DFT results

Within SCAN+rVV10, ZrMo3S5Te3 [P3m1] (remark: another spin order may be lower) is found to have a total spin moment of 0.82 μB per formula unit.
Within r2SCAN+rVV10, Na2Tl2SI2 [I4/mmm] is found to have a total spin moment of 0.00 μB per formula unit.
Within r2SCAN+rVV10, YSb3Te6 [P21/m] is found to have a total spin moment of 0.00 μB per formula unit.
Within DFT-r2SCAN, YThSi2 [Cmcm] is found to have a total spin moment of 0.00 μB per formula unit.
Within DFT-r2SCAN, LaY3 [P63/mmc] is found to have a total spin moment of 2.7 μB per formula unit.
Within r2SCAN+U+rVV10, Cu2CoO3 [Pmmn] is found to have a total spin moment of 0.00 μB per formula unit.
V8CrMn2 [C2/m] was studied in DFT-r2SCAN, where its total spin moment equals 0.00 μB per formula unit.
ZrV2Te4 [C2/m] was studied in DFT-HSE06, where its total spin moment equals 0.00 μB per formula unit.